First-principles data

- Ba(N3)2 (space group C2/m): HSE06 cell volume V 255.6 Å³, number of atoms in the cell 14